Cd2Al3 [P-3m1, no. 164]
functional: r2SCAN+rVV10
volume of the unit cell (5 atoms): 91.85 Å³